[r2SCAN] MnNiRh2 (space group P4/mmm): electron occupation of the 3d subshell per manganese atom = 5.5, centroid of the occupied Mn 3d PDOS (E_F = 0) = -2.78 eV, electron occupation of the 3d subshell per nickel atom = 8.8, centroid of the occupied Ni 3d PDOS (E_F = 0) = -1.88 eV, electron occupation of the 4d subshell per rhodium atom = 8.3, centroid of the occupied Rh 4d PDOS (E_F = 0) = -2.85 eV
[r2SCAN] Al9BaPt2 (space group I4_1/amd) (remark: metallic, and in good metals electrons carry most of the heat): bulk-to-shear modulus ratio = 1.78, speed of longitudinal sound waves = 5.21 km s⁻¹, transverse sound velocity = 2.95 km s⁻¹, mean sound velocity v_m = 3.28 km s⁻¹, T_D = 375 K, lower limit of lattice thermal conductivity = 0.91 W m-1 K-1
[r2SCAN] F9PdPt2(101) surface (space group C2), PtF2 termination above F: surface energy per unit area = 0.22 J m⁻²
[r2SCAN] MnRh4Zn5 (space group C2/m): plasma energy ħω_p = 3.66 eV, Fermi velocity v_F (rms) = 5.73 ×10⁵ m/s, interconnect figure of merit ρλ = 22.0 ×10⁻¹⁶ Ω m², smallest principal plasma frequency = 3.31 eV, maximum plasma frequency = 4.06 eV, ρλ along the most favorable axis = 18.6 ×10⁻¹⁶ Ω m²
[r2SCAN] AlBa3Zn3 (space group Cmcm): modulus of rigidity = 12.3 GPa, modulus of elasticity in tension = 31.5 GPa, Poisson ratio (ν) = 0.28, theoretical density = 4.83 g/cm³, bulk modulus B = 22.4 GPa, universal elastic anisotropy index = 1.5
[r2SCAN+rVV10, with independent particles] InPdSn2 (space group Cmce): extinction coefficient κ of the film at a wavelength of 365 nm = 3.37, index of refraction of the film at 365 nm = 1.57
[r2SCAN] NaVTeO6 (space group P-31c): theoretical direct gap E_g^dir = 2.03 eV, theoretical band gap in the presence of spin-orbit coupling = 1.88 eV
[r2SCAN] Al3Ni2PdZr3 (space group P-62m): Zr 4d partial density of states at the Fermi level per eV per Zr atom = 0.62, Ni 3d partial density of states at the Fermi level per eV per Ni atom = 0.36, Pd 4d partial density of states at the Fermi level per eV per Pd atom = 0.084, Al 3p partial density of states at the Fermi level per eV per Al atom = 0.20
[r2SCAN+rVV10] Br5In2SrTl (space group Cmc2_1): electron occupation of the 6s subshell per thallium atom = 1.9, thallium 6s band centre (filled states only, valence band top at zero) = -4.34 eV, electron occupation of the 6p subshell per thallium atom = 0.8, electron occupation of the 5s subshell per indium atom = 1.9, indium 5s band centre (filled states only, valence band top at zero) = -2.63 eV, electron occupation of the 5p subshell per indium atom = 0.8
[r2SCAN] TaNiCuAl (space group F-43m): ⟨V_Bader⟩(Ta) = 14.4 Å3, ⟨V_Bader⟩(Ni) = 16.4 Å3, ⟨V_Bader⟩(Cu) = 15.2 Å3, ⟨V_Bader⟩(Al) = 7.8 Å3
[HSE06] orthorhombic lanthanum lutetium oxide, interstitial hydrogen atom (H_i) (remark: further charges may be stable): E(+/-) - E_VBM = 3.66 eV, E_CBM - E(+/-) = 2.70 eV
[r2SCAN] ordered HgS0.25Te0.75 (space group C2/m): density of states N(E) averaged over approximately E_F ± 0.2 eV = 0.481 states/eV per atom